Calculated properties

MACE-MPA-0 (machine-learned potential) run on MgY2Zn (P4/mmm) finished: lowest optical phonon at the zone centre (negative if imaginary) = 89.71 cm⁻¹
PET-MAD-S 1.6 (machine-learned potential) run on Y3Ag2Al7 (R-3m) finished: lowest optical phonon at the zone centre (negative if imaginary) = 84.42 cm⁻¹
r²SCAN run on NbAu5 (Cmmm), -1.6% uniaxial strain along [001] finished: lowest optical phonon at the zone centre (negative if imaginary) = 52.64 cm⁻¹
MACE-MPA-0 (machine-learned potential) run on LaZn3Si (P4mm) finished: lowest optical phonon at the zone centre (negative if imaginary) = 57.07 cm⁻¹
GGA-PBEsol run on cubic barium disilicide, -1% equibiaxial strain in (111) finished: lowest optical phonon at the zone centre (negative if imaginary) = 54.99 cm⁻¹
r²SCAN run on TiSn (P6_3/mmc), in the TiGe lattice finished: lowest optical phonon at the zone centre (negative if imaginary) = 162.2 cm⁻¹
PET-OMat-S (machine-learned potential) run on SnSi7 (Cm), -0.8% biaxial strain in the (001) plane finished: lowest optical phonon at the zone centre (negative if imaginary) = 67.63 cm⁻¹
N12 run on ZrPd2 (I4/mmm), in the TiPd2 lattice finished: lowest optical phonon at the zone centre (negative if imaginary) = 176.8 cm⁻¹
r²SCAN run on Ti4Pt4PbSi3 (I-42m) finished: lowest optical phonon at the zone centre (negative if imaginary) = 94.99 cm⁻¹, mean lattice thermal conductivity at 300 K = 14.10 W/(m K), lattice thermal conductivity across the c axis at 300 K = 14.58 W/(m K), lattice thermal conductivity along the c axis at 300 K = 13.14 W/(m K), mean lattice thermal conductivity at 300 K with a single isotope of each element = 14.31 W/(m K)
PET-OMat-S (machine-learned potential) run on ScAgSeTe (R-3m) finished: lowest optical phonon at the zone centre (negative if imaginary) = 51.59 cm⁻¹
MACE-MPA-0 (machine-learned potential) run on Mg5Ni6Al (Immm) finished: lowest optical phonon at the zone centre (negative if imaginary) = 81.20 cm⁻¹
SevenNet-0 (machine-learned potential) run on Nb4Ni4SiGe3 (I4mm), uniaxial strain ∥ [110]: +1.5% finished: lowest optical phonon at the zone centre (negative if imaginary) = 53.57 cm⁻¹
AM05 run on NiAs-type magnesium telluride, -3% equibiaxial strain in (11-20) finished: lowest optical phonon at the zone centre (negative if imaginary) = 100.6 cm⁻¹, mean electronic relative permittivity = 9.072, long-wavelength refractive index (mean over directions) = 3.012
PET-OMat-S (machine-learned potential) run on AuIn5S4Se4 (P-42m) finished: lowest optical phonon at the zone centre (negative if imaginary) = 11.74 cm⁻¹
GGA-PBEsol run on MgCdZn5S7 (R3m) finished: lowest optical phonon at the zone centre (negative if imaginary) = 28.20 cm⁻¹
HSE run on Sr2YLaIr (P4/mmm) finished: lowest optical phonon at the zone centre (negative if imaginary) = 49.03 cm⁻¹
PET-OMat-S (machine-learned potential) run on CaYRh2 (P4/mmm) finished: lowest optical phonon at the zone centre (negative if imaginary) = 107.1 cm⁻¹
GGA-PBEsol run on Sr6Te2S3Se (C2) finished: lowest optical phonon at the zone centre (negative if imaginary) = 70.82 cm⁻¹, mean electronic relative permittivity = 5.473, long-wavelength refractive index (mean over directions) = 2.340
PET-OMat-S (machine-learned potential) run on SrRhZn (Imma) finished: lowest optical phonon at the zone centre (negative if imaginary) = 63.58 cm⁻¹
GGA-PBEsol run on Cd3HgS2Te2 (R3m) finished: lowest optical phonon at the zone centre (negative if imaginary) = 18.32 cm⁻¹
optB88-vdW run on D022 niobium trialuminide, -0.8% equibiaxial strain in (110) finished: lowest optical phonon at the zone centre (negative if imaginary) = 159.9 cm⁻¹
GGA-PBEsol run on Ba3HfZrTiO9 (P3m1), +2% equibiaxial strain in (0001) finished: lowest optical phonon at the zone centre (negative if imaginary) = 74.82 cm⁻¹
GGA-PBEsol run on YCu4Zn2 (I4/mmm), +2.25% equibiaxial strain in (001) finished: lowest optical phonon at the zone centre (negative if imaginary) = 92.27 cm⁻¹
LDA run on SrAg2S2 (P-3m1) finished: lowest optical phonon at the zone centre (negative if imaginary) = 74.52 cm⁻¹